DFT results

| Compound | Symmetry | Case | Functional | Remark | Surface energy γ [J m⁻²] |
|---|---|---|---|---|---|
| orthorhombic barium magnesium fluoride (BaMgF4) | Cmcm | (100) slab, BaMgF4 termination above BaMgF4 | r2SCAN | - | 0.6 |
| monoclinic MgIrP(100) slab | P2_1/c | MgP termination above Ir | r2SCAN | - | 0.9 |
| rhombohedral perovskite lanthanum gallate(10-11) slab | - | a half-occupied layer of LaO termination above O | r2SCAN | - | 1.5 |
| trigonal SrCaZn2Sn2(11-20) slab | P3m1 | d_slab = 9.3 Å | r2SCAN | doubtful | 0.9 |
| La3Al2Sn2 | Immm | (100) surface, 6.6 Å film | MACE-MPA-0 (machine-learned potential) | - | 0.8 |
| monoclinic CsAgZrTe3(10-2) slab | P2_1/m | - | r2SCAN+rVV10 | - | 0.4 |
| SrErPt4 | F-43m | (110) surface | r2SCAN | - | 1.3 |
| CsCuAs | C2/m | (010) surface, 6.2 Å film | r2SCAN+SOC | doubtful: it includes the strain energy of another functional's geometry | 0.5 |